Sc3Al2Ga2N7 (R3m) was studied in HSE06 hybrid DFT, where its volume of the conventional unit cell (hexagonal axes) equals 415.6 Å³, its number of atoms in the cell equals 42 and its volume per atom equals 9.895 Å³.
Ca3Zn4 (Immm) was studied in MACE-MPA-0 (machine-learned potential), where its volume of the conventional unit cell equals 344.9 Å³ and its number of formula units Z equals 2.
LuSc2N3 (P-3m1) was studied in r2SCAN meta-GGA, where its volume of the conventional unit cell (6 atoms) equals 72.06 Å³.
Within vdW-DF3-opt2, hexagonal diamond Si (P63/mmc) is found to have a volume of the conventional unit cell of 81.44 Å³, a number of atoms in the cell of 4 and a volume per atom of 20.36 Å³.